Simulation summary

(NH₄)₂TcCl₆ in Fm-3m was studied in HSE, where its theoretical band gap equals 3.0 eV. Within r²SCAN+rVV10, C₆H₁₄O₅ in C2 (at a pressure of 4.5 GPa) is found to have a theoretical band gap of 6.5 eV. Within MN12-SX, C4H6O4 in P21/c is found to have a theoretical band gap of 5.6 eV. Within HSE, Ti3CSe3 in P21/m is found to have a theoretical band gap of 0.0 eV.